First-principles data

tetragonal Sr-Sc-Au-Sn compound Sr2ScAu3Sn4 (space group P-4m2) by r2SCAN -> avg. Bader vol. (Sr) 20.3 Å3, avg. Bader vol. (Sc) 13.0 Å3, avg. Bader vol. (Au) 29.8 Å3, avg. Bader vol. (Sn) 28.2 Å3
LaMn9Si4 (space group I4/mcm) by r2SCAN -> avg. Bader vol. (La) 21.3 Å3, avg. Bader vol. (Mn) 12.6 Å3, avg. Bader vol. (Si) 16.9 Å3
tetragonal Cu-Sn compound Cu2Sn (space group P4/nmm) by r2SCAN -> avg. Bader vol. (Cu) 13.2 Å3, avg. Bader vol. (Sn) 20.6 Å3
rhombohedral Y-Mg-Pt compound YMg2Pt9 (space group R-3m) by r2SCAN -> avg. Bader vol. (Y) 15.0 Å3, avg. Bader vol. (Mg) 6.3 Å3, avg. Bader vol. (Pt) 20.4 Å3